Computed values

Calculations on melt-quenched amorphous SiYON (29.7 at.% Si, 8.9 at.% Y, 38.7 at.% O and 22.7 at.% N) with HSE06 (remark: a learned potential made the glass) yield a computed gap with tail states of 4.439 eV.